- Ir1 Ni2 O6 Zn1 (R3, no. 146): r2SCAN+U m$_{e}$* 1.20 m_0
- F6 H3 In2 Tl1 (C2/m, no. 12): LDA m$_{e}$* 0.54 m_0
- Mn1 O24 P6 V3 (P1, no. 1): r2SCAN+U m$_{e}$* 3.50 m_0
- Ag2 Ba1 Cl8 Ru1 (P$\bar{1}$, no. 2): r2SCAN+rVV10 m$_{e}$* 4.40 m_0